{"compound": "Y2MnAsO8", "space_group": "No. 119", "method": "DFT-HSE06", "unit cell volume [Å³]": 313.1, "number of atoms in the cell": 24, "volume per atom [Å³]": 13.05}
{"compound": "La12Ir5Pt2", "space_group": "No. 12", "method": "DFT-r2SCAN", "unit cell volume [Å³]": 1185, "number of atoms in the cell": 38, "volume per atom [Å³]": 31.19}